compound, space group, method, remark, result
MnAu3B, Pmmn, r2SCAN meta-GGA, the magnetic order is undecided, magnetic moment per formula unit 2.7 μB
Ag2IrO4, P2/m, r2SCAN meta-GGA, -, magnetic moment 0.82 μB/formula unit
Ti-Rh-Be compound TiRh2Be, Fm-3m, r2SCAN meta-GGA, -, net magnetic moment 0.00 μB per formula unit
Cu2Cr3TaS8 (copper chromium tantalum sulfide), R-3m, r²SCAN+rVV10, not the ground state, magnetic moment per formula unit 8.98 μB
Sc2MgSi2 (scandium magnesium silicide), P4/mbm, GGA-PBE, -, net magnetic moment 0.00 μB per formula unit
Li4LaCu3F12 (lithium lanthanum copper fluoride), Im-3, r2SCAN meta-GGA, -, net moment 2.0 μB/formula unit
Rb3ScAs2O6, P-3m1, r2SCAN meta-GGA, -, total spin moment 0.00 μB per formula unit
Eu2In2O2S3, C2/m, PBE+U, another spin order may be lower, total spin moment per formula unit 14.00 μB
B1 NY, -, r2SCAN meta-GGA, -, magnetic moment 0.00 μB per formula unit
Fe-Al compound FeAl, Pm-3m, WC+SOC, other calculations of this phase find no net moment, magnetic moment 0.70 μB per formula unit
Li2ZnPtTi2O8, P212121, r2SCAN meta-GGA, -, total magnetic moment 0.00 μB/formula unit
InI (indium iodide), Cmcm, r²SCAN+rVV10, -, net magnetic moment 0.00 μB/formula unit
spinel MgRh2O4, Fd-3m, r²SCAN+rVV10, -, net magnetic moment 0.00 μB per formula unit
Rb5AgPu6Cl36 (rubidium silver plutonium chloride), R3, r²SCAN+U, the magnetic order is undecided, total magnetic moment 6.00 μB per formula unit
N4Si2Sn, Fd-3m, r2SCAN meta-GGA, -, net moment 0.00 μB/formula unit
Y-Co-Ni compound YCo3Ni2, Cmmm, r2SCAN meta-GGA, -, total spin moment per formula unit 5.51 μB